1. BaMg2Au, (001) film, about 13 Å thick (on the ordered crystal's own axes): SG4 calculated band-gap energy 0.00 eV
2. ruthenium indium arsenide RuInAs2 (space group Cmmm): r2SCAN+rVV10 average volume per atom 19.5 A^3/atom
3. ordered TiSe0.5S1.5 (space group Pm): r2SCAN+rVV10 partial DOS of Ti 3d states at EF per eV and Ti atom 0.11, partial DOS of Se 4p states at EF per eV and Se atom 0.032, partial DOS of S 3p states at EF per eV and S atom 0.023
4. lead titanium oxide Pb2TiO3 (space group P4mm): r2SCAN+U+rVV10 heat of formation -2.02 eV/atom